Computed values

When the (120) surface of V2NiPtSi2 (Pmn21) is calculated with r²SCAN, the work function φ is 4.81 eV.
We ran MS-B86bl on Ni3CuAl2(110) (P4/mmm, No. 123) (6.1 Å thick film) and found that its work function φ is 4.82 eV.
When Hf3Zr2Fe2(100) (C2/m, No. 12) (terminated by a half layer of Hf, with Hf and Zr beneath) is calculated with r²SCAN, the work function φ is 3.62 eV.
We ran r²SCAN on Y2OsGa3(21-30) (P63/mmc, No. 194) and found that its work function φ is 3.52 eV.
When Fe8Al2Si(51-1) (C2/m, No. 12) (Fe8Al2Si-terminated, with Fe8Al2Si beneath) is calculated with r²SCAN, the work function φ is 4.71 eV.
When Pd4Cu(110) (I4/mmm, No. 139) (3.9 Å thick film) is calculated with r2SCAN+D3(BJ), the work function φ is 5.03 eV.
We ran r²SCAN on Ta6InSb(221) (Pm-3, No. 200) and found that its work function φ is 4.01 eV.
When L12 VRh3(110) (terminated by a half layer of Rh, with VRh beneath) is calculated with r²SCAN, the work function φ is 4.29 eV.
When SrPt2Sb2(001) (P4/nmm, No. 129) (terminated by a half layer of Sr, with Pt beneath) is calculated with r²SCAN, the work function φ is 2.49 eV.
When the (012) surface of Fe2Ni (Pnma) is calculated with r²SCAN, the work function φ is 4.56 eV.
When Nb2Se(001) (P4/nmm, No. 129) is calculated with vdW-DF-cx, the work function φ is 4.11 eV.
We ran r²SCAN on CaNi2(11-22) (P6/mmm, No. 191) (non-spin-polarized) and found that its work function φ is 3.30 eV.